Calculated properties

According to r²SCAN+D3(BJ), C6H4N2O in P21/c, no. 14 (external pressure of 2 GPa) has an effective mass of electrons of 3.26 mₑ.